Computed values

When Cu3Sn(100) [Pmmn] on a HfS2(0001) [P-3m1] substrate is calculated with r2SCAN+rVV10 (remark: this method failed a lab check: work of separation), the work of separation is 0.37 J/m².

We ran r2SCAN+rVV10 on P6/mmm YGa2(10-11) on Fm-3m Cu(111), fit 2 and found that its work of separation is 2.66 J/m², its shortest distance across is 2.41 Å and its contact potential is -0.796 eV.

When LaCuOS(101) [P4/nmm] on a Te(10-10) [P3121] substrate is calculated with r2SCAN+rVV10, the work of separation is 0.47 J/m², the shortest distance across is 2.70 Å and the interface dipole is -1.37 eV.

When 4H SiC(11-20) on a SrO(100) [Fm-3m] substrate is calculated with r2SCAN+rVV10, the work of separation is 1.83 J/m², the shortest distance across is 1.82 Å and the interface dipole is 5.46 eV.

When ZnSb2O6(100) [P42/mnm] on an Ag2GeS3(110) [Cmc21] substrate is calculated with r2SCAN+rVV10, the work of separation is 1.01 J/m², the shortest distance across is 1.85 Å and the interface dipole is 0.461 eV.

We ran r2SCAN+rVV10 on P2/c InNbO4(010) on Pa-3 MgTe2(100) and found that its work of separation is 0.970 J/m², its shortest distance across is 2.00 Å and its interface dipole is -0.435 eV.

We ran r2SCAN+rVV10 on Fm-3m La(111) on Fm-3m AcH2(111) and found that its work of separation is 1.35 J/m², its shortest distance across is 2.50 Å and its contact potential is 1.03 eV.

We ran r2SCAN+rVV10 on Cu3Au(111) on NiSi(011) (MnP structure) and found that its work of separation is 2.76 J/m², its work of adhesion (at most twice the metal's surface energy) is 2.76 J/m², its contact angle is 46 degrees and its spacing is 1.66 Å.

We ran r2SCAN+rVV10 on Ta(100) [Im-3m] on an In(001) [I4/mmm] substrate and found that its work of separation is 2.95 J/m², its shortest distance across is 2.98 Å and its contact potential is 0.02 eV.

When Mn2Au(103) [I4/mmm] on a ZnSnSb2(100) [I-42d] substrate is calculated with r2SCAN+rVV10 (remark: this method failed a lab check: work of separation), the work of separation is 1.58 J/m².

We ran r2SCAN+rVV10 on MoSe2(0001) [P63/mmc] on an InAs(111)A [F-43m] substrate and found that its work of separation is 0.36 J/m², its shortest distance across is 3.27 Å and its interface dipole is -0.02 eV.

We ran r2SCAN+rVV10 on Fm-3m Cs2TeCl6(100) on Cmce Bi2TeO6(010) and found that its work of separation is 0.33 J/m², its shortest distance across is 2.86 Å and its interface dipole is -1.57 eV.